First-principles data

Formula	Space group	System	Theory	Remark	Result
ClF5	Cmc2_1	-	r²SCAN+D3(BJ)	-	min. optical phonon freq. at Γ (imag. as negative) -25.40 cm-1
La5BiSe4	Immm	-	r²SCAN+rVV10	-	reflectivity at 450 nm 22 %; reflectivity at 550 nm 24 %; reflectivity at 633 nm 20 %; reflectivity at 650 nm 19 %
Ca3Mo2O7	Cmc2_1	(100) face	HSE06, as a correction to r²SCAN	-	E_vac − EC (HSE06) 1.30 eV; surface IP_HSE06 2.85 eV
quartz (SiO2)	P3_221	zirconium–vacancy complex (Zr_Si–Vac_Si)	HSE06	Zr_Si–v_Si can rearrange into a lower defect	ε(0/−1) − Ev 2.56 eV; Ec − ε(0/−1) 5.22 eV
Cu2CdO4	I4_1/amd	-	r2SCAN	-	low-frequency dielectric constant 14.6
K2SBr2Cl4	I4/m	-	r²SCAN+rVV10	-	heat of formation -1.13 eV/atom
IrPdB	Fdd2	dilute-limit Y incorporation	r2SCAN	it replaces Pd; with a chemical potential of -0.4 eV for the replaced atom	solution enthalpy referenced to the pure solute element -2.76 eV
NaAgTcCl6	P-31c	-	r2SCAN	-	average technetium spin moment with its induced spin polarisation included 3 Bohr magnetons
C34H28N6O2	P-1	-	r²SCAN+rVV10 shifted to the HSE06 gap	-	direct absorption onset at α = 1 μm⁻¹ 4.02 eV; calculated blueshift of the absorption onset from the bandgap 0.10 eV; direct absorption onset at α = 10 μm⁻¹ 4.09 eV; 589 nm absorption coefficient due to k-conserving transitions 0.00 per μm; limiting efficiency of a 0.5-micrometre-thick solar cell based on the direct absorption spectrum 0.0 %
cubic PdAs2(100)/cubic NiO(100)	-	-	r²SCAN+rVV10 with HSE06 band edges	this method failed a lab check: a barrier's change between two metals on one substrate	barrier height ΦBn 3.22 eV; barrier height ΦBp 1.41 eV
NdCu2Al5	Immm	-	r2SCAN	4f levels left out	calculated bandgap energy 0.00 eV
a-Sn0.37In0.27Si0.22Ga0.14O1.795	-	-	r²SCAN+rVV10	a learned potential made the glass; this method failed its lab check; its conductivities tend to be low	thermal conductivity (Allen-Feldman, 300 K) 0.691 W m⁻¹ K⁻¹; heat diffusivity at 300 K 0.296 mm²/s
RhAsP	P2_1/c	-	r²SCAN0	-	lowest photon energy hν with α ≥ 10 μm⁻¹ 2.228 eV; optical reflectance for 589 nm light 43.75 %; index of refraction at 589 nm 4.888; k at 589 nm 0.296; index of refraction at 193 nm 1.923; k at 193 nm 2.921
Cr2PdAu6	C2/m	-	r2SCAN	-	η of the EFG at Cr 0.99; Cr quadrupolar coupling constant CQ (absolute value) 1.40 MHz; maximum chromium nuclear quadrupole resonance (NQR) frequency 0.808 MHz; Vzz(Pd) -3.06 ×10²¹ V/m²; η of the EFG at Pd 0.68
NaGeO6I	P312	-2% biaxial strain in the (0001) plane	HSE06+BSE	-	binding energy Eb of the lowest-energy direct exciton 1.564 eV; energy of the first bright exciton 4.458 eV; RI at 589 nm (incl. excitons) 1.848
TlInBiH	P3m1	-	r²SCAN+rVV10	-	mass per unit volume 8.436 g/cc; average distance from each atom to its closest neighbor 2.333 Å; length of lattice vector a 4.726 Å; unit cell dimension c 5.385 Å; average Tl-site bond length (3 nearest neighbors) 2.747 Å
MnGa2Cl8	C2/m	-	HSE06	-	largest unsigned sphere-projected magnetic moment among manganese sites 4.51 Bohr magnetons
Sc6SbAs5	C2/m	-	r2SCAN	-	electronic density of states N(EF) with SO coupling 0.12 per eV per atom
Mg2MnI6	P-31m	2D sheet, 2 layers	r2SCAN	-	maximum local spin moment 4.633 Bohr magnetons
zincblende Ge0.5Si0.5	-	(110) face	HSE06, as a correction to r²SCAN	-	surface IP_HSE06 5.12 eV; E_vac − EC (HSE06) 4.03 eV
HgZn2S2Se	R3m	-	EV93	-	hole effective mass (harmonic mean over directions) 0.337 m₀
BaAg2GeS4	I222	-	r2SCAN	-	heat of formation -0.95 eV/atom
Ag2Ga2TeSe3	C2	-	r²SCAN and r²SCAN+rVV10	-	n for E ∥ (θ = 81° from z, φ = 180° from x) 2.860; refractive index for light polarized along the b axis 2.881; n for E ∥ (θ = 9° from z, φ = 0° from x) 2.903
I-42d CuAlSe2(110) on P-4m2 AlInP2(100) [zincblende (110)]	-	-	r²SCAN+rVV10 with HSE06 band edges	-	ΔEv (film relative to the substrate) -0.110 eV; ΔEc (film relative to the substrate) 0.0132 eV